Task: estimate the r²SCAN result for TaHfYO$_{6}$ (P4$_{2}$nm, #102).
Answer: volume of the unit cell 232.9 Å³, number of atoms in the cell 18 and volume per atom 12.94 Å³

Task: estimate the LDA result for In$_{8}$AuAg$_{3}$ (Pm$\bar{3}$m, #221).
Answer: unit-cell volume 269.4 Å³ and number of formula units Z 1

Q: What does SevenNet-l3i5 (machine-learned potential) give for IrAgCs$_{2}$Cl$_{6}$ (Fm$\bar{3}$m, #225)?
A: The conventional cell volume (Z = 4) is 1113 Å³.

Q: What does MACE-MPA-0 (machine-learned potential) give for CdMgSe$_{2}$ (P4/mmm, #123)?
A: The volume of the unit cell is 89.81 Å³, the number of formula units Z is 1 and the volume per atom is 22.45 Å³.